First-principles data

Ag3AuS2 (C2/m) | r2SCAN+rVV10 | magnetic moment: 0.00 μB per formula unit
ZnIn2TiO6 (R3) | DFT-r2SCAN | net magnetic moment: 0.00 μB per formula unit